Simulation summary

| Crystal | Symmetry | Theory | Remark | Result |
|---|---|---|---|---|
| TiCr$_{3}$Se$_{6}$ | R3, #146 | LDA | another spin order may be lower | total magnetic moment 2.12 μB per formula unit |
| Ni$_{2}$PtCu | P4/mmm, #123 | r2SCAN | - | magnetic moment 1.67 μB per formula unit |
| Al$_{2}$WSi$_{2}$O$_{3}$N$_{4}$ | P3m1, #156 | r2SCAN | - | total spin moment 0.00 μB per formula unit |
| FrGdMnSe$_{3}$ | Cmcm, #63 | r2SCAN+rVV10 | - | magnetic moment per formula unit 0.00 μB |
| LiTlMoF$_{6}$ | C2, #5 | r2SCAN+U | - | net magnetic moment 2.00 μB/formula unit |
| VZnAl$_{2}$ | P4/mmm, #123 | r2SCAN | - | total magnetic moment 0.00 μB/formula unit |
| MgWPt$_{8}$ | P4/m, #83 | PBE | - | net moment 0.00 μB/formula unit |
| Mn$_{2}$IrPt$_{2}$Al$_{2}$ | I4/mmm, #139 | r2SCAN | - | total magnetic moment per formula unit 0.00 Bohr magnetons |
| Zr$_{3}$Ni$_{8}$In | R3m, #160 | r2SCAN | - | total magnetic moment per formula unit 0.55 μB |
| Pu$_{2}$Tl$_{3}$ | I4/mmm, #139 | r2SCAN | - | magnetic moment per formula unit 0.00 μB |
| Ca4PI5 | C2/m | r2SCAN | - | magnetic moment 0.00 μB per formula unit |
| LuRhO$_{3}$ | Pnma, #62 | r2SCAN | - | total spin moment 0.00 μB/formula unit |
| Mn$_{3}$Bi | Cmcm, #63 | MS-PBEl | other calculations of this phase find no net moment | magnetic moment 11.93 μB per formula unit |
| EuAl$_{3}$Ga | I4mm, #107 | PBE | - | net magnetic moment 6.97 μB per formula unit |
| YbMg$_{4}$S$_{5}$ | I4/m, #87 | r2SCAN | - | magnetic moment per formula unit 0.00 μB |
| CeScI$_{6}$ | P-31m, #162 | r2SCAN+rVV10 | - | magnetic moment 1.00 μB per formula unit |
| Rb$_{6}$MgCl$_{8}$ | Fm-3m, #225 | r2SCAN | - | magnetic moment 0.00 μB per formula unit |
| HgCdIn4Se8 | F-43m | r2SCAN | - | net magnetic moment 0.00 μB per formula unit |
| Al$_{2}$Cr$_{2}$Se$_{5}$ | R-3m, #166 | r2SCAN+rVV10 | the magnetic order is undecided | magnetic moment per formula unit 0.00 μB |
| La$_{2}$Po$_{2}$O | Ibam, #72 | r2SCAN | - | net magnetic moment 0.00 μB/formula unit |
| V$_{2}$O$_{3}$ | Iba2, #45 | r2SCAN+U | - | net moment per formula unit 0.00 μB |
| Sr5V3O12F | P63/m | r2SCAN | - | magnetic moment 0.00 μB/formula unit |
| NaZnNbO$_{4}$ | P3, #143 | r2SCAN | - | net magnetic moment 0.00 μB/formula unit |
| ScVC$_{2}$ | P6$_{3}$/mmc, #194 | r2SCAN | - | magnetic moment 0.00 μB per formula unit |
| K$_{3}$Pu$_{2}$TiS$_{6}$ | C2/m, #12 | r2SCAN | - | net moment 11.00 μB/formula unit |
| CdPdO$_{3}$ | R-3, #148 | r2SCAN+rVV10 | - | net moment per formula unit 0.00 μB |
| NdInO | P4/nmm, #129 | PBEsol | another spin order may be lower | total spin moment 3.28 μB per formula unit |
| Rb$_{2}$CaHfO$_{4}$ | P2/c, #13 | r2SCAN+rVV10 | - | total magnetic moment 0.00 μB per formula unit |
| Y$_{4}$Mg$_{3}$S$_{9}$ | I4$_{1}$/amd, #141 | r2SCAN | - | magnetic moment per formula unit 0.00 μB |
| PuO$_{2}$(SO$_{4}$) | P-1, #2 | r2SCAN+rVV10 | the magnetic order is undecided | net moment per formula unit 2.0 μB |
| AlMnPd$_{6}$ | P4/mmm, #123 | HSE06 | - | net magnetic moment 5.35 μB/formula unit |
| Pb$_{3}$Ta$_{4}$O$_{13}$ | R3m, #160 | r2SCAN | - | net magnetic moment 0.00 μB per formula unit |